According to r2SCAN, tetragonal Ba3CaPt (P41, no. 76) has a N_5d(E_F) of Ba in states/(eV·Ba atom) of 0.80, a N_3d(E_F) of Ca in states/(eV·Ca atom) of 0.43 and a N_5d(E_F) of Pt in states/(eV·Pt atom) of 0.053. At the full matrix elements in PBEsol, on HSE06's bands level, tetragonal ordered MgSn0.5Si0.5P2 (I-4, no. 82) shows an electron mobility calculated with full electron–phonon matrix elements of 280 cm² V⁻¹ s⁻¹. At the r2SCAN level, hexagonal La2Mn3Cu9P7 (P-6, no. 174) shows an unscreened Drude plasma energy of 1.09 eV, a lowest bare plasma energy over all polarisations of 0.74 eV, a lowest bulk plasmon energy of 16.53 eV, a solar-weighted absorptance of an optically thick sample of 51 %, a T_lum (film thickness 10 nm) of 20 % and an energy width ΔE of the hyperbolic window of 0.00 eV. According to DD-r2SCANH with spin-orbit coupling, tetragonal Y2(AsO4)(PO4) (I-4m2, no. 119) has a computed E_gap of 8.33 eV. At the r2SCAN level, the (010) surface of Zr2Al3 (Fdd2) (ending in Zr over Al) shows a work function Φ of 3.12 eV. At the r2SCAN level, the (10-11) facet of rhombohedral Zr6CI12 (R-3, no. 148) shows a surface energy of 0.05 J m-2. At the HSE06 level, monoclinic LiNiPt2O6 (C2/m, no. 12) shows a computed E_gap of 2.04 eV. At the r2SCAN level, monoclinic Nb3Mn8Al (Cm, no. 8) shows a density of states at the Fermi level of 0.71 per eV per atom. At the r2SCAN+rVV10 with HSE06 band edges level, the WSeS/WS2 vdW heterojunction shows a conduction-band edge of WSeS above that of WS2 of -0.193 eV. At the r2SCAN level, orthorhombic SnP2O6 (C2221, no. 20) shows a formation energy from the elements of -2.11 eV per atom. According to r2SCAN with hybrid band edges, a GaN channel with an amorphous Al0.9Ga0.1O1.5 dielectric (remark: a learned potential made the glass; this method failed a lab check: barrier for electrons) has an electron barrier height of 2.338 eV. According to r2SCAN, tetragonal DyRu2Ge2 (I4/mmm, no. 139) has an average vibrational frequency of the dysprosium atoms of 79 cm⁻¹, an average vibrational frequency of the ruthenium atoms of 186 cm⁻¹ and an average vibrational frequency of the germanium atoms of 210 cm⁻¹. According to HSE06, a vacant beryllium site in tetragonal ZnBeSi2N4 (I-4, no. 82) has a (−1/−2) charge transition level above the VBM of 1.75 eV and a (−1/−2) charge transition level below the CBM of 3.04 eV. At the HSE06 level, rhombohedral Li2FePuO6 (R3, no. 146) shows a computed minimum direct band gap of 2.37 eV. According to r2SCAN+SOC, rhombohedral SrLa2SnO6 (R3, no. 146) has a r²SCAN energy gap with spin-orbit interaction of 4.16 eV. According to r2SCAN-L, TiCu6Al (Pmm2) has an average volume per atom of 12.5 A^3/atom. At the r2SCAN+SOC level, orthorhombic Rb2Pt(CN)4 (Imma, no. 74) shows a r²SCAN energy gap with spin-orbit interaction of 2.44 eV. At the PBEsol level, orthorhombic Zr2PdSi2 (Immm, no. 71) shows an electronic DOS in a window of about ±0.2 eV centered on the Fermi energy of 0.627 states/eV per atom, an arithmetic mean of the Voigt and Reuss shear moduli of 98.61 GPa, a VRH-averaged elastic modulus E of 246.7 GPa, a Voigt-Reuss-Hill Poisson ratio ν_VRH of 0.251, an aggregate compressional wave velocity V_P of 6.560 km/s and a speed of sound (shear waves, polycrystal) of 3.784 km/s. At the r2SCAN+rVV10 level, the (121) facet of tetragonal Li2ZnGeTe4 (I-4, no. 82) shows a surface energy of 0.47 J m-2. According to r2SCAN, tetragonal BaV2P2 (I4/mmm, no. 139) has a 450 nm reflectance of 37 %, a 550 nm reflectance of 34 %, a 633 nm reflectance of 40 % and a 650 nm reflectance of 41 %. At the PBEsol level, Ti3Nb3Pt2 (Pmm2) shows an average volume per atom of 16.2 A^3/atom. At the r2SCAN level, the (10-10) facet of hexagonal VSe (P63/mmc, no. 194) (outermost layer Se, subsurface 2 V, from the bulk band edges) shows a VBM depth below vacuum of 5.23 eV. At the PET-MAD-S 1.6 (machine-learned potential) level, monoclinic Mg2ZnAl2 (P2/m, no. 10) (remark: doubtful) shows a formation energy from the elements of 0.02 eV per atom. At the strained cells' stresses (r2SCAN+rVV10) level, AgCd2InS4 (Cm) shows a longitudinal modulus M passed to AMSET of 78 GPa. According to DD-PBE0, trigonal Ca2MnS3 (P-3m1, no. 164) (remark: not the ground state) has a computed E_gap of 2.12 eV. At the r2SCAN level, monoclinic MnRh2Pt3 (C2/c, no. 15) shows a magnitude of the spin contribution to the manganese magnetic moment in the presence of SOC of 3.98 μB. According to r2SCAN, ZrNb5C5 (C2/m) has an elastic tensor component C46 of -1.6 GPa. At the BEEF-vdW level, tetragonal MnPdAl2 (P4/mmm, no. 123) shows a computed E_gap of 0.00 eV. According to r2SCAN with HSE06 band edges, a vacant indium site in tetragonal CuMg2InS4 (I-42m, no. 121) (remark: further charges may be stable) has a reorganisation energy λ for electron capture by a centre of charge +1 of 1.92 eV. According to r2SCAN, Na4Ga3Ge3O12Cl (P-43n) (at 600 K) has a cutoff frequency for 50% of the phonon heat transport of 39 cm⁻¹ and a cutoff frequency for 90% of the phonon heat transport of 96 cm⁻¹. According to r2SCAN, tetragonal La2TiIr3Si4 (P-4m2, no. 115) has an unscreened Drude plasma energy of 3.67 eV, a lowest bare plasma energy over all polarisations of 2.04 eV, a lowest bulk plasmon energy of 16.16 eV, a solar-weighted absorptance of an optically thick sample of 45 %, a T_lum (film thickness 10 nm) of 30 % and an energy width ΔE of the hyperbolic window of 0.00 eV. According to r2SCAN, rhombohedral Ba2Pd6ZnP (R-3m, no. 166) has a 3p-projected electron count per P site in the occupied bands of 3.8 and a DOS-weighted average of E − E_F over occupied P 3p states of -4.18 eV.